Simulation summary

Q: What does PBEsol give for a neutral Ge vacancy (4-fold site) in Ba2Zn4InGe3 (P-4m2) (30-atom cell, from the pure elements)?
A: The formation enthalpy is 1.13 eV.

Task: estimate the optPBE-vdW result for neutral V(Y) in LaYRu4 (F-43m, No. 216) (pure-element reservoirs, 24-atom supercell) (remark: doubtful: it includes the strain energy of another functional's geometry).
Answer: formation enthalpy 2.78 eV

Task: estimate the HSE06 result for neutral La(i) in Mg3La4Ag (P4/mmm, No. 123) (pure-element reservoirs, 32-atom supercell) (remark: doubtful: it includes the strain energy of another functional's geometry).
Answer: formation enthalpy 2.64 eV

Q: What does PBEsol give for neutral V(Ta) in Ta2Pt9Ag (P4/mmm, No. 123) (pure-element reservoirs, 24-atom supercell)?
A: The formation enthalpy is 3.96 eV.

Task: estimate the HSE06 result for neutral H(i) in Pb7Se3Te4 (Cm, No. 8) (pure-element reservoirs, 42-atom supercell) (remark: doubtful: it includes the strain energy of another functional's geometry).
Answer: formation enthalpy 1.68 eV

Q: What does PBEsol give for neutral In(Ga) (site 1 of 2) in InGaBAs3 (P1, No. 1) (pure-element reservoirs, 24-atom supercell)?
A: The formation enthalpy is 0.28 eV.

Task: estimate the PET-MAD-S 1.6 (machine-learned potential) result for neutral V(Ca) in Ca2RhN2 (I4/mmm, No. 139) (pure-element reservoirs, 25-atom supercell).
Answer: formation enthalpy 4.68 eV

Q: What does HSE06 give for neutral V(O) in Ga4Al2O9 (P-3c1, No. 165) (oxygen chemical potential at its upper limit)?
A: The formation enthalpy is 5.34 eV.

Task: estimate the r2SCAN result for neutral v(Ni) in NiCo4VS8 (R3m, No. 160) (nickel chemical potential at its upper limit).
Answer: formation enthalpy 0.82 eV

Q: What does r2SCAN give for neutral V(Ru) in CoRu (Pmma, No. 51) (ruthenium chemical potential at its upper limit)?
A: The formation enthalpy is 1.99 eV.

Q: What does r2SCAN give for neutral V(Sn) in lutetium stannate (Fd-3m, No. 227) (tin chemical potential at its upper limit)?
A: The formation enthalpy is 10.26 eV.

Task: estimate the HSE06 result for a neutral Se vacancy in Na2ZnSe2 (Ibam) (Se-rich).
Answer: formation enthalpy 3.18 eV

Q: What does MS2 give for neutral V(Cd) (site 4 of 4) in Cd4HgZn3Se8 (Cm, No. 8) (pure-element reservoirs, 32-atom supercell) (remark: doubtful: it includes the strain energy of another functional's geometry)?
A: The formation enthalpy is 3.08 eV.

Task: estimate the r2SCAN+D3(BJ)-ATM result for neutral V(Ir) (11-fold site) in Zr2Ir3In2 (R-3m, No. 166) (pure-element reservoirs, 28-atom supercell).
Answer: formation enthalpy 2.20 eV

Q: What does r2SCAN give for neutral V(Ir) in Ru3IrO8 (Immm, No. 71) (iridium chemical potential at its upper limit)?
A: The formation enthalpy is 3.12 eV.

Task: estimate the HSE06 result for neutral V(S) (site 1 of 2) in BaHf4S8 (R-3m, No. 166) (pure-element reservoirs, 26-atom supercell) (remark: doubtful: it includes the strain energy of another functional's geometry).
Answer: formation enthalpy 4.39 eV

Task: estimate the r2SCAN+rVV10+SOC result for neutral V(Se) (next to 1 Hg and 3 Zn) in HgZnSe2 (Pmn21, No. 31) (pure-element reservoirs, 32-atom supercell) (remark: doubtful: it includes the strain energy of another functional's geometry).
Answer: formation enthalpy 2.39 eV

Q: What does r2SCAN give for neutral V(Ni) in YMg2Ni9 (R-3m, No. 166) (6c position, (x, y, z) = (0, 0, 0.33), nickel-rich environment)?
A: The formation enthalpy is 0.97 eV.

Q: What does r2SCAN give for a neutral Au vacancy in Ni3AuSi6 (R-3m) (Au-rich)?
A: The formation enthalpy is 1.18 eV.

Task: estimate the PET-OMat-S (machine-learned potential) result for neutral V(Hf) in HfCu4Zn (F-43m, No. 216) (pure-element reservoirs, 24-atom supercell).
Answer: formation enthalpy 2.29 eV

Task: estimate the HSE06 result for neutral V(Cu) (10-fold site) in CaCuO2 (Cmmm, No. 65) (pure-element reservoirs, 32-atom supercell) (remark: doubtful: it includes the strain energy of another functional's geometry).
Answer: formation enthalpy -0.61 eV

Task: estimate the r2SCAN result for neutral Li(i) in Li2MnTeO6 (C2, No. 5) (pure-element reservoirs, 30-atom supercell).
Answer: formation enthalpy -2.46 eV

Task: estimate the r2SCAN result for a neutral N vacancy in ZnIn6Al2SnN10 (P1) (N-rich).
Answer: formation enthalpy 0.33 eV

Task: estimate the r2SCAN result for neutral Al(Ni) (site 2 of 3) in Sr2Ni4AlGe3 (P-4m2, No. 115) (pure-element reservoirs, 30-atom supercell).
Answer: formation enthalpy -0.06 eV

Task: estimate the PBEsol result for a neutral Zn vacancy (4-fold site) in MgZn3Si2O8 (Imm2) (28-atom cell, from the pure elements).
Answer: formation enthalpy 4.81 eV

Task: estimate the r2SCAN result for neutral V(N) in Ca2Eu2In2N (I41/amd, No. 141) (nitrogen chemical potential at its upper limit).
Answer: formation enthalpy 3.01 eV

Task: estimate the optB88-vdW result for neutral Ba(i) in Ba4ZnAl (P4/mmm, No. 123) (pure-element reservoirs, 24-atom supercell) (remark: doubtful: it includes the strain energy of another functional's geometry).
Answer: formation enthalpy 1.13 eV

Task: estimate the LAK result for neutral V(Sc) (next to 8 In and 4 Sc) in Sc3In2Al (P4/mmm, No. 123) (pure-element reservoirs, 24-atom supercell) (remark: doubtful: it includes the strain energy of another functional's geometry).
Answer: formation enthalpy 0.85 eV

Task: estimate the r2SCAN result for neutral Al(Ni) in Heusler HfNi2Al (Fm-3m, No. 225) (pure-element reservoirs, 32-atom supercell).
Answer: formation enthalpy 0.90 eV

Q: What does MACE-MPA-0 (machine-learned potential) give for neutral O(i) in K3TiNb2O9 (P-3m1, No. 164) (pure-element reservoirs, 30-atom supercell)?
A: The formation enthalpy is 0.90 eV.

Task: estimate the PET-OMat-S (machine-learned potential) result for a neutral Al vacancy (site 3 of 3) in Ga3Al3PSb5 (Pmm2) (24-atom cell, from the pure elements).
Answer: formation enthalpy 2.19 eV

Q: What does PBEsol give for a neutral Hg interstitial in CsHg2InTe4 (I222) (32-atom cell, from the pure elements)?
A: The formation enthalpy is 0.02 eV.